Calculated properties

compound, space group, theory, remark, ratio of bulk modulus to shear modulus, longitudinal wave velocity [km/s], transverse speed of sound [km/s], vm [km/s], Debye temperature TD [K], minimum lattice thermal conductivity [W/m-K]
Rh₃Sn₂Ge (rhodium tin germanide), "Cmcm, no. 63", r2SCAN meta-GGA, "metallic, and in good metals electrons carry most of the heat", 3.11, 4.83, 2.29, 2.58, 295, 0.77
Ni₆Ge₂As, "P6̄2m, no. 189", r2SCAN meta-GGA, "metallic, and in good metals electrons carry most of the heat", 3.96, 5.21, 2.27, 2.56, 333, 1.0
Zr₃TiMn₈ intermetallic, "P1, no. 1", r2SCAN meta-GGA, "metallic, and in good metals electrons carry most of the heat", 1.12, 5.20, 3.32, 3.65, 431, 1.0
PtIrGe₆S₂, "P1̄, no. 2", r2SCAN meta-GGA, "metallic, and in good metals electrons carry most of the heat", 2.24, 4.63, 2.45, 2.74, 304, 0.74
Ti₁₀MnSb₅ (titanium manganese antimonide), "I422, no. 97", r2SCAN meta-GGA, "metallic, and in good metals electrons carry most of the heat", 1.82, 5.62, 3.16, 3.52, 399, 0.96
Sr₃Mg₇Zn₂ intermetallic, "R3̄m, no. 166", r2SCAN meta-GGA, "metallic, and in good metals electrons carry most of the heat", 1.64, 4.49, 2.60, 2.89, 284, 0.59
Sr3Pd3In, Cmcm, r2SCAN meta-GGA, "metallic, and in good metals electrons carry most of the heat", 2.51, 3.47, 1.77, 1.98, 198, 0.44
RbB₃O₅, "P2₁2₁2₁, no. 19", r2SCAN meta-GGA, -, 1.35, 4.13, 2.52, 2.78, 357, 0.95
La5Ge2Bi, I4/mcm, r2SCAN meta-GGA, "metallic, and in good metals electrons carry most of the heat", 1.83, 3.49, 1.96, 2.18, 205, 0.41
Ag3SbSe2S2, C2, r2SCAN+rVV10, -, 3.24, 3.10, 1.45, 1.63, 168, 0.40
C₂₆H₂₈N₆, "P1̄, no. 2", r2SCAN+rVV10, -, 2.85, 3.69, 1.81, 2.03, 288, 0.92
ScZr₂InN (scandium zirconium indium nitride), "P4/mmm, no. 123", r2SCAN meta-GGA, "metallic, and in good metals electrons carry most of the heat", 3.43, 5.37, 2.46, 2.77, 315, 0.83